First-principles data

BaSr3Pt5 [Pmc21] by r²SCAN → net moment 0.00 μB/formula unit
FeIrMnGa [F-43m] by optB88-vdW (remark: other calculations of this phase find no net moment) → total spin moment per formula unit 6.00 μB
Nb2RuIrO8 [Imm2] by LDA → magnetic moment 0.45 μB/formula unit
CoTiV4O12 [C2] by r²SCAN+U → net magnetic moment 1.00 μB/formula unit
Ru3Sn [Pmmn] by r²SCAN → net magnetic moment 0.00 μB/formula unit
Hg15Cd16RhO16Se16 [P1] by r²SCAN → magnetic moment 0.00 μB per formula unit
Cu2MnI4 [I-42m] by TASK → net moment per formula unit 0.00 μB
Cs2KTbCl6 [Fm-3m] by r²SCAN (remark: other calculations of this phase find no net moment) → magnetic moment 6.0 μB per formula unit